Simulation summary

crystal & symmetry & theory & remark & net magnetic moment [μB per atom] \\
\hline
chalcocyanite (copper sulphate) & - & MS2 & in its own antiferromagnetic order & 0.00 \\
Fe2S2ClI & No. 25 & hybrid DFT (HSE06) & - & 0.33 \\
NiMg2P2 & No. 12 & r2SCAN+rVV10 & - & 0.00 \\
OsCsHCl6 & No. 2 & r2SCAN+rVV10 & - & 0.00 \\